First-principles data

When Mg4Pd2In5 [P2/m] is calculated with r²SCAN, the C11 is 99.5 GPa, the C12 is 40.6 GPa, the C13 is 42.7 GPa, the C22 is 84.7 GPa, the C23 is 35.3 GPa and the C33 is 104 GPa.

We ran r2SCAN+rVV10 on IrAsS4 [C2/m] and found that its C11 is 47.2 GPa, its C12 is 19.4 GPa, its C13 is 43.9 GPa, its C22 is 194 GPa, its C23 is 49.1 GPa and its C33 is 149 GPa.

We ran r²SCAN on Zr₃Fe₈Ge [No. 160] and found that its C11 is 253 GPa, its C12 is 102 GPa, its C13 is 88.2 GPa, its C33 is 259 GPa, its C44 is 60.0 GPa and its C14 is -10.2 GPa.

We ran r²SCAN on Ba₂NiSi₃ [No. 69] and found that its C44 is 30.4 GPa, its C55 is 42.3 GPa and its C66 is 29.4 GPa.